Computed values

compound, space group, theory, remark, onset of direct absorption at 1 per μm [eV], theoretical onset above band gap [eV], onset of direct absorption at 10 per μm [eV], direct absorption at 589 nm [per μm], efficiency of an ideal solar cell 0.5 μm thick by direct absorption [%]
Fr3NaBr4, Cmmm, r²SCAN shifted to the HSE06 gap + SOC, -, 4.54, 0.21, 5.65, 0.00, 0.0
Hg(AsF6)Cl, C2, r²SCAN shifted to the HSE06 gap, -, 3.93, 0.24, 4.39, 0.00, 0.1
Cs2LiGeCl5, Cmc21, r²SCAN+rVV10 shifted to the HSE06 gap, -, 4.17, 0.37, 5.10, 0.00, 0.0
C18H15FN2O2, P-1, r²SCAN+rVV10 shifted to the HSE06 gap, -, 3.93, 0.10, 4.27, 0.00, 0.1
V2Te2O9, P21/c, r²SCAN shifted to the HSE06 gap, -, 3.32, 0.08, 3.56, 0.00, 2.1
KErP4O12, P21, r²SCAN shifted to the HSE06 gap, 4f levels left out, 8.40, 0.98, 8.98, 0.00, 0.0
C4H8N4, P21/c, r²SCAN+rVV10 shifted to the HSE06 gap, -, 6.45, 0.15, 6.61, 0.00, 0.0
NH4ScF4, Pnma, r²SCAN+rVV10 shifted to the HSE06 gap, -, 9.29, 0.49, 9.40, 0.00, 0.0